First-principles data

With PBEsol, we obtain for Zr4In2AlGa (Cmmm) (2 + 2 superlattice) an average volume per atom of 19.9 Å³/atom.

Calculations on B2 Mg3 O8 Pt1 (C2/m) with r²SCAN yield a B–O nearest-neighbor distance of 1.34 Å, a Pt–O nearest-neighbor distance of 2.02 Å and a Mg–O nearest-neighbor distance of 2.03 Å.